Calculated properties

1. As in place of Si at the interface of MoSi2(001) on Si(110), 0.8×10¹⁴ per cm²: r²SCAN (remark: a nearly equal site gives another shift; the contact is strongly strained; the reference site may not be converged; an idealized interface; this method failed its lab check) segregation energy relative to bulk silicon -0.67 eV, energy of segregation to the interface from within MoSi$_2$ -0.99 eV
2. As replacing Ge or Si at the interface between Si$_{0.5}$Ge$_{0.5}$ and the Si(110) substrate, at a coverage of 1.19 × 10¹⁴ atoms cm⁻²: HSE06 (remark: the alloy is an ordered stand-in) segregation energy relative to bulk silicon 0.01 eV, energy of segregation to the interface from within Si$_{0.5}$Ge$_{0.5}$ 0.00 eV, partition energy in Si$_{0.5}$Ge$_{0.5}$ relative to Si 0.01 eV
3. Sb in place of Ge at the interface of GeO2 on Ge(111), 1.79×10¹⁴ per cm²: r²SCAN (remark: another sort of site lies lower; an idealized interface; this method failed its lab check) segregation energy relative to bulk germanium -0.10 eV
4. interstitial fluorine atom at the interface of AlN grown on (0001)-oriented GaN, at a coverage of 2.85 × 10¹⁴ atoms cm⁻²: HSE06 energy of segregation to the interface from within GaN -0.52 eV, energy of segregation to the interface from within AlN 0.29 eV, partitioning energy (bulk AlN minus bulk GaN) -0.81 eV